Task: estimate the HSE06 hybrid DFT result for Cl6Mn2V [No. 12].
Answer: calculated band gap 3.61 eV